According to DFT (LDA), rhodium on the tin site in orthorhombic distrontium stannate (Sr2SnO4) in Cmce (1 out of 4) (remark: doubtful: it includes the strain energy of another functional's geometry) has a ΔE_sub of 3.14 eV. According to r²SCAN+rVV10, trigonal SnBi2Sb2 in P3m1 (nonmagnetic calculation) has a mass density of 8.26 g/cc, a cohesive energy (E_coh) of 2.81 eV/atom and a DOS(EF) of 0.303 per eV per atom. According to DFT (r2SCAN), cubic La8GaAl7O24 in Pm-3m has a principal EFG component Vzz at the La site of 0.81 ×10²¹ V/m², a La quadrupolar asymmetry parameter ηQ of 0.00, a size of the La NMR quadrupolar coupling CQ of 4.03 MHz, a max. NQR freq. (La) of 0.863 MHz and a principal EFG component Vzz at the Ga site of 0.00 ×10²¹ V/m². At the DFT-PBEsol level, CsCl-type MnRh (FM configuration) shows a calculated band gap Eg of 0.00 eV. At the DFT (r2SCAN) level, orthorhombic Sr2La2O5 in Cmce shows a bulk modulus of 109 GPa. According to r²SCAN + SOC, hole carriers in tetragonal Ag2ZnSiTe4 in I-42m (remark: The undoped crystal's own electrons and holes change the coefficient by 10 μV/K or more up to 10¹⁸ per cm³ at 600 K and up to 10¹⁹ at 900 K, and the second set's often at heavier doping and lower temperature too. Those values, of which some even have their sign reversed, hang on the gap, and on giving electrons and holes the same relaxation time. r2SCAN usually makes a gap too narrow. HSE06 gives these bands a gap of 0.75 eV) has a maximum S²σ/τ at 300 K of 10 ×10¹⁰ W/(m K² s), a maximum S²σ/τ at 600 K of 29 ×10¹⁰ W/(m K² s) and a maximum S²σ/τ at 900 K of 48 ×10¹⁰ W/(m K² s). At the SCAN+rVV10 level, HfO2 in Pca21 shows a calculated band gap Eg of 4.91 eV. Experiment gives HfO2 (phase not stated) a band gap of 5.8 eV (approximate). According to r²SCAN+U, triclinic RbCoF4 in P-1 has an electron density-of-states effective mass of 39 m_0, a conduction band effective density of states Nc at 300 K of 6.1e+21 cm^-3, a splitting between the lowest CB and the next like-spin CB of 0.01 eV, a hole DOS mass mdh of 28 m_0, an effective density of states in the valence band at 300 K of 3.6e+21 cm^-3 and an energy separation to the next valence band of the same spin of 0.03 eV.